DFT results

* monoclinic SrCa<sub>2</sub>CdBr<sub>8</sub> in No. 10: r2SCAN+rVV10 [101]-direction electron mass 0.75 m₀, effective mass of electrons in the plane perpendicular to that direction 0.53 m₀
* MnAl2(PO4)2(OH)2·8H2O in P-1: r2SCAN+U m<sub>e</sub>* at 15° from the ab-plane normal 0.50 m₀, electron effective mass along an axis tilted 8 degrees from [1−10] 0.51 m₀, electron effective mass along an axis tilted 29 degrees from [110] 0.53 m₀
* rhombohedral Cs<sub>2</sub>PdPt<sub>3</sub>O<sub>6</sub> in No. 166: r2SCAN electron mass m* in the basal (ab) plane 2.2 m₀, electron m* (∥ c) 12 m₀
* trigonal TlMnCrI<sub>6</sub> in No. 149: r2SCAN+U+rVV10 electron mass m* in the basal (ab) plane 1.1 m₀, electron m* (∥ c) 0.95 m₀